{"compound": "monoclinic InIr3Te5", "space_group": "#10", "method": "r2SCAN meta-GGA", "ρλ product along the least favorable axis [×10⁻¹⁶ Ω m²]": 135}